DFT results

HfZrCr₄ [F4̄3m, no. 216], Sc replacing Hf, 1 out of 4 by DFT-PBEsol → density of states within about 0.4 eV of the Fermi energy 0.857 states/eV per atom
titanium monoboride [Pnma, no. 62] by SCAN+rVV10 → density of states within about 0.4 eV of the Fermi energy 0.499 states/eV per atom